crystal & space group & functional & result \\
\hline
PtHgRb₂Br₆ & Fm3̄m & r2SCAN+rVV10 & states at Fermi level with spin-orbit coupling 0.04 per eV per atom \\
Sr3NiPtO6 & R-3c & r2SCAN+U & nearest neighbours (Pt–O) 2.02 Å; nearest neighbours (Ni–O) 2.18 Å; nearest neighbours (Sr–O) 2.48 Å \\